1. hexagonal K3P (10-10) on cubic SrTiO3 (110), coincidence cell 2: r2SCAN+rVV10 interfacial work of separation 0.476 J/m2, minimum interfacial distance 2.71 Å, dipole-induced potential shift at the interface -1.92 eV
2. SrIrPdGaSn (P4/nmm): DFT (r2SCAN) interband contribution to ε_2 at 3 eV 8.1, interband contribution to ε_2 at 5 eV 5.4
3. Na3ScU2S6 (C2/m, monoclinic): DFT (r2SCAN) magnetic moment per atom 0.50 μ_B/atom
4. BiSbTe3 (P2/m, monoclinic), H interstitial defect (H_i): hybrid DFT (HSE06) transition level ε(−1/+1) measured from the VBM 0.54 eV, transition level ε(−1/+1) measured down from the CBM 0.10 eV
5. RhPt12Sn3 (P4/mmm, tetragonal): DFT (r2SCAN) partial DOS of Rh 4d states at E_F per eV and Rh atom 1.90, partial DOS of Pt 5d states at E_F per eV and Pt atom 0.72, partial DOS of Sn 5s states at E_F per eV and Sn atom 0.074, partial DOS of Sn 5p states at E_F per eV and Sn atom 0.13
6. LaYTi2O6 (Pmc21): r2SCAN+U distance to the convex hull 12 meV per atom, mass per unit volume 5.73 g/cm³
7. Hf3Mn2Rh (P4/mmm): DFT (r2SCAN) ratio of absorption cross-section to particle volume for a small sphere suspended in water at wavelengths of 400 to 700 nm 11 μm²/μm³, ratio of absorption cross-section to particle volume for a small sphere suspended in water at wavelengths of 700 to 1350 nm 4.8 μm²/μm³
8. Na6CaBr8 (Fm-3m, cubic): r2SCAN+rVV10 electron band mass 0.34 m₀
9. CuMn2O5 (C2/c, monoclinic): r2SCAN+U heat of formation -1.50 eV per atom
10. Ba2Cu2Cd2S5 (C2/m, monoclinic), substitutional Zn impurity at the Cu site (ZnCu), 1 out of 6: r2SCAN+rVV10 substitutional energy 0.39 eV
11. Aem2 Ta3S2(010) on F-43m ZrCoBi(110): r2SCAN+rVV10 with HSE06 band edges (remark: this method failed a lab check: a barrier's change between two metals on one substrate) Schottky barrier Φ_n 0.362 eV, Schottky barrier Φ_p 0.933 eV
12. CaMg2N2 (P-3m1), N vacancy: r2SCAN with HSE06 band edges unpaired-spin count for q = +3 0.00, unpaired-spin count for q = +2 1, unpaired-spin count for q = +1 0.00, unpaired-spin count for q = 0 1
13. Ta2VW (Fm-3m, cubic): DFT (r2SCAN) NN Ta–V separation 2.78 Å, NN Ta–W separation 2.78 Å
14. Sc2S2Se(100) surface (Immm, orthorhombic), thickness t = 3.7 Å: DFT (PBEsol) surface ionisation energy 5.59 eV
15. TaTiSi4 (C2/m), on the lattice of ZrTiSi4: DFT (r2SCAN) mean nearest-neighbour distance 2.686 Å, average Ta-site bond length (14 nearest neighbors) 2.907 Å
16. InBN2 (P-4m2, tetragonal): SevenNet-l3i5+D3(BJ) (machine-learned potential) heat of formation -0.08 eV per atom
17. cubic perovskite KCaF3: DFT (r2SCAN) energy separation between the two highest valence bands 0.00 eV
18. YNiB2 (Amm2, orthorhombic): HISS cell volume per atom 13.5 Å³/atom
19. Fe2NiIr (Pmmm, orthorhombic): DFT (r2SCAN) principal EFG component V_zz at the Fe site -0.97 ×10²¹ V/m², principal EFG component V_zz at the Ni site -5.44 ×10²¹ V/m², η of the EFG at Ni 0.69, magnitude of e²qQ/h at the Ni site 21.3 MHz, highest nuclear quadrupole resonance frequency of nickel 11.5 MHz
20. Rb8Br5Cl3 (R-3m, rhombohedral): r2SCAN+rVV10 distance to the convex hull 8 meV per atom, cohesive energy per atom 3.21 eV per atom, mass per unit volume 3.23 g/cm³
21. Pr3Co11B4 (P6/mmm, hexagonal): DFT (r2SCAN) heat of formation -0.16 eV per atom
22. CaRhPdGe2 (I-4m2, tetragonal): DFT (r2SCAN) heat of formation -0.77 eV per atom
23. C24H10Cr2F4O10P2 (P-1, triclinic): hybrid DFT (HSE06) calculated electronic band gap 4.09 eV
24. LaPdZn (P31m, trigonal): hybrid DFT (HSE06) density of electronic states g(E) within roughly 0.4 eV on either side of the Fermi level 0.567 states/eV per atom
25. AlCo2Ni (P4/mmm, tetragonal): WC (remark: doubtful: it includes the strain energy of another functional's geometry) heat of formation -0.26 eV per atom
26. K2Ga2O(BO3)2 (P321): DFT (r2SCAN) K 3p orbital occupancy per atom 6.0, VBM-referenced center of mass of the occupied K 3p partial DOS -11.13 eV, Ga 4s orbital occupancy per atom 0.5, VBM-referenced center of mass of the occupied Ga 4s partial DOS -6.17 eV, Ga 4p orbital occupancy per atom 0.8, VBM-referenced center of mass of the occupied Ga 4p partial DOS -3.55 eV
27. SrMg2CoGa (P4/mmm, tetragonal): DFT (r2SCAN) reflectance at 450 nm 51 %, reflectance at 550 nm 44 %, reflectance at 633 nm 51 %, reflectance at 650 nm 51 %
28. half-Heusler TiRhSb (F-43m, cubic): r2SCAN+SOC (remark: The undoped crystal's own electrons and holes change the coefficient by 10 μV/K or more up to 10¹⁹ per cm³ at 900 K, and the second set's often at heavier doping and lower temperature too. Those values hang on the gap, and on giving electrons and holes the same relaxation time) intrinsic σ/τ at 600 K 0.0018 ×10¹⁸ per Ω m s, intrinsic σ/τ at 900 K 0.065 ×10¹⁸ per Ω m s
29. InTiMoO6 (P4_2nm, tetragonal): hybrid DFT (HSE06) calculated smallest direct gap 2.09 eV
30. KSi2P3 (C2/c, monoclinic), substitutional As impurity at the Si site (AsSi), 8f site at (0.22, 0.44, 0.63): r2SCAN with HSE06 band edges unpaired-spin count for q = +1 0.00, unpaired-spin count for q = 0 1
31. tetragonal double perovskite Ba2YTaO6, temperature: 300 K: DFT (r2SCAN) a-axis κ_ph within one 100 nm crystallite 1.9 W/mK, intragrain lattice thermal conductivity along b for a grain size of 100 nm 1.9 W/mK, lattice contribution to the thermal conductivity along c within one grain of size 100 nm 2.1 W/mK
32. YRh4In3 (P4/mmm, tetragonal): DFT (r2SCAN) real relative permittivity (n² − k²) at 633 nm 0.70, imaginary permittivity ε″ at 633 nm 21